First-principles data

Within r²SCAN+rVV10, ZrMo2O8 (C2/m) is found to have an electron mass (at 2° from a) of 0.66 m_e, an electron mass (along b) of 1.0 m_e and an electron mass (at 2° from the normal to the ab plane) of 3.5 m_e.
Within r2SCAN meta-GGA, rhombohedral Cr3Mg2LuS8 (R-3m) is found to have an electron mass (in the ab plane) of 0.85 m_e and an electron mass (along c) of 17 m_e.
Within r²SCAN+rVV10, monoclinic InK3Rb2Br6 (C2/m) is found to have an electron mass (along b) of 0.41 m_e, an electron mass (along c) of 0.84 m_e and an electron mass (normal to the bc plane) of 12 m_e.
Ba3TiSn2O9 (P-3m1) was studied in r2SCAN meta-GGA, where its electron mass (in the ab plane) equals 0.66 m_e and its electron mass (along c) equals 0.78 m_e.
monoclinic RhSrF5 (C2/c) was studied in r2SCAN meta-GGA, where its electron mass (along c) equals 0.58 m_e, its electron mass (normal to the bc plane) equals 33 m_e and its electron mass (along b) equals 40 m_e.
Within r²SCAN+rVV10, triclinic C10H8F3LiN4O (P-1) is found to have an electron mass (at 12° from [1−10]) of 11 m_e and an electron mass (at 17° from [110]) of 16 m_e.
monoclinic NpK2GeTe4 (P2/m) was studied in r²SCAN+rVV10, where its electron mass (along b) equals 4.1 m_e and its electron mass (at 12° from a) equals 21 m_e.
monoclinic Ac2NdTl3Te6 (C2/m) was studied in r²SCAN+rVV10, where its electron mass (at 3° from a) equals 0.40 m_e, its electron mass (along b) equals 0.55 m_e and its electron mass (at 3° from the normal to the ab plane) equals 1.4 m_e.
CuSO4·5H2O (P-1) was studied in r²SCAN+rVV10, where its electron mass (at 15° from [110]) equals 39 m_e.
monoclinic (H3O)2GeF6·2H2O (P21/c) was studied in r²SCAN+rVV10, where its electron mass (at 17° from a) equals 0.58 m_e, its electron mass (along b) equals 0.60 m_e and its electron mass (at 17° from the normal to the ab plane) equals 0.62 m_e.